{"formula": "CdS", "sg": "R3m", "xc": "SOGGA", "volume of the unit cell (hexagonal axes, Z = 9) [Å³]": 441.9}
{"formula": "B21CdN21", "sg": "P3", "xc": "r2SCAN+D4", "volume of the conventional unit cell (Z = 1) [Å³]": 504.4}
{"formula": "C2NbSi", "sg": "P6_3mc", "xc": "TPSS", "unit-cell volume (8 atoms) [Å³]": 99.42}
{"formula": "K2O3Pd", "sg": "C2/m", "xc": "SevenNet-0 (machine-learned potential)", "conventional cell volume [Å³]": 356.5, "number of formula units Z": 4}
{"formula": "Al3As2GaN2", "sg": "R3m", "xc": "PET-OMAD-S (machine-learned potential)", "unit cell volume (hexagonal axes) [Å³]": 383.1, "number of formula units Z": 3}
{"formula": "Nb4ZnSnC2", "sg": "P-6m2", "xc": "HSEsol", "conventional cell volume (8 atoms) [Å³]": 118.2, "volume per atom [Å³]": 14.78}
{"formula": "Br2Pd2Se", "sg": "I4_1/amd", "xc": "r2SCAN+rVV10", "unit cell volume [Å³]": 659.0, "number of formula units Z": 4}
{"formula": "TiPd2Cd", "sg": "P4/mmm", "xc": "r2SCAN meta-GGA", "conventional cell volume (4 atoms) [Å³]": 65.92}
{"formula": "rutile hafnia", "xc": "r2SCAN meta-GGA", "cell volume (6 atoms) [Å³]": 74.38}
{"formula": "vacancy-ordered double perovskite rubidium hafnium chloride", "xc": "DFT (PBEsol)", "unit cell volume [Å³]": 1022, "number of atoms in the cell": 36}
{"formula": "CdInPSe", "sg": "R3m", "xc": "rev-vdW-DF2", "unit-cell volume (hexagonal axes) [Å³]": 336.0, "number of atoms in the cell": 12}
{"formula": "CoNi3Pt2", "sg": "P3m1", "xc": "DFT (PBEsol)", "unit cell volume (Z = 1) [Å³]": 73.94}
{"formula": "iron monoboride (FeB)", "sg": "P-6m2", "xc": "r2SCAN meta-GGA", "unit cell volume [Å³]": 16.06, "number of formula units Z": 1}
{"formula": "Zr3TiSe8", "sg": "Pmm2", "xc": "MACE-MPA-0 (machine-learned potential)", "remark": "doubtful: it relaxed to a cell whose proportions differ from the given one's by over 8%", "unit-cell volume (12 atoms) [Å³]": 370.0}
{"formula": "AsCo4S4Sb3", "sg": "P1", "xc": "r2SCAN meta-GGA", "volume of the conventional unit cell [Å³]": 192.7, "number of formula units Z": 1, "volume per atom [Å³]": 16.06}
{"formula": "antiperovskite InNSc3", "sg": "Pm-3m", "xc": "DFT-LDA", "volume of the conventional unit cell [Å³]": 83.71, "number of formula units Z": 1}